Calculated properties

[rVV10] MoBr2Cl2 in C2/m, no. 12: unit cell volume = 508.1 Å³, number of atoms in the cell = 20, volume per atom = 25.40 Å³
[DFT (LDA)] wurtzite MnTe (remark: not the ground state): unit cell volume (Z = 2) = 119.7 Å³, volume per atom = 29.93 Å³